First-principles data

| Crystal | Space group | Case | Theory | Remark | Result |
|---|---|---|---|---|---|
| Ta6MnRu5 | Immm | - | DFT-r2SCAN | - | plasma frequency 3.25 eV; rms Fermi velocity 3.14 ×10⁵ m/s; resistivity times mean free path 15.8 ×10⁻¹⁶ Ω m²; lowest plasma frequency 2.37 eV; highest plasma frequency 3.92 eV; resistivity times mean free path along best axis 10.9 ×10⁻¹⁶ Ω m² |
| RuNbTa4 | Cmmm | - | DFT-r2SCAN | metallic, and in good metals electrons carry most of the heat | bulk over shear modulus 2.51; longitudinal sound speed 4.79 km/s; transverse sound speed 2.45 km/s; mean sound speed 2.74 km/s; Debye temperature 317 K; minimum lattice thermal conductivity 0.81 W/(m K) |
| SrWNiP2 | I-4m2 | - | DFT-r2SCAN | - | interband ε2 (0.5 eV) 15; interband ε2 (0.75 eV) 19; interband ε2 (1 eV) 26; interband ε2 (1.25 eV) 16; interband ε2 (1.5 eV) 13; interband ε2 (2 eV) 15 |
| LiMnI3 | C2/m | - | r2SCAN+U+rVV10 | - | mean electron mass 3.40 m_e |
| AlPt4Ti | Cmmm | (001) in-plane biaxial strain of +3% | WC | - | calculated band gap 0.0 eV |
| CuK2SbCl6 | P1 | - | r2SCAN+rVV10 | - | mean Bader charge (K) 0.87 e; mean Bader charge (Cu) 0.67 e; mean Bader charge (Sb) 1.65 e; mean Bader charge (Cl) -0.68 e |
| CaGe2P2 | R-3m | sheet, 1 layer | DFT (LDA) | - | energy of formation -0.4 eV/atom |
| Y4As3Se | Pm-3m | - | DFT-r2SCAN | - | calculated band gap 0.0 eV |
| Zn6Y5Sr | Cmmm | - | DFT-r2SCAN | - | states at the Fermi level per eV per atom of its element (Sr 4d) 0.60; states at the Fermi level per eV per atom of its element (Y 4d) 1.12; states at the Fermi level per eV per atom of its element (Zn 3d) 0.014 |
| Sn2HgCa4 | R-3m | - | DFT-r2SCAN | - | mean Bader charge (Ca) 1.35 e; mean Bader charge (Hg) -0.92 e; mean Bader charge (Sn) -2.25 e |
| AlFe2B2 MAB phase | - | - | DFT-r2SCAN | - | rms displacement at 298 K (B, a) 0.057 Å; rms displacement at 298 K (B, b) 0.064 Å; rms displacement at 298 K (B, c) 0.065 Å |
| AlGaMgTe3Se | P1 | - | r2SCAN and r2SCAN+rVV10 | - | refractive indices for light polarised (at θ = 74° from z and φ = −97° from x) 2.555; refractive indices for light polarised (at θ = 72° from z and φ = −2° from x) 2.580; refractive indices for light polarised (at θ = 24° from z and φ = 133° from x) 2.642 |
| Sr2Cu2ZrS5 | C2/m | - | r2SCAN+SOC | The undoped crystal's own electrons and holes change the coefficient by 10 μV/K or more up to 10¹⁸ per cm³ at 300 K, up to 10¹⁹ at 600 K and up to 10²⁰ at 900 K, and the second set's often at heavier doping and lower temperature too. Those values, of which some even have their sign reversed, hang on the gap, and on giving electrons and holes the same relaxation time. r2SCAN usually makes a gap too narrow. HSE06 gives these bands a gap of 0.91 eV | undoped conductivity over relaxation time (best conducting, 300 K) 0.011 ×10¹⁸ per Ω m s; undoped conductivity over relaxation time (best conducting, 600 K) 0.55 ×10¹⁸ per Ω m s; undoped conductivity over relaxation time (best conducting, 900 K) 2.7 ×10¹⁸ per Ω m s; undoped conductivity over relaxation time (second, 300 K) 0.0053 ×10¹⁸ per Ω m s; undoped conductivity over relaxation time (second, 600 K) 0.23 ×10¹⁸ per Ω m s; undoped conductivity over relaxation time (second, 900 K) 1.0 ×10¹⁸ per Ω m s |
| PdBa2Ge3 | Fmmm | - | DFT-r2SCAN | - | rise of the highest Raman-active line for 1% of linear compression 12.1 cm⁻¹ |
| Y5O7 | C2/m | ε_[010] = +1.5%, uniaxial | DFT-HSE06 | - | volume 14 Å³/atom |
| Ca3TeSe2 | P-3m1 | - | r2SCAN+SOC | - | undoped Seebeck coefficient with scattering by density of states (900 K) -81 μV/K |